Simulation summary

With r2SCAN, we obtain for Mg8AgZn2 [C2/m, monoclinic] a shear modulus G of 25.2 GPa, an E-modulus of 64.2 GPa, a Poisson ratio of 0.27, a density of 3.28 g/cc, a bulk modulus under hydrostatic loading of 46.8 GPa and a universal anisotropy factor AU of 0.95.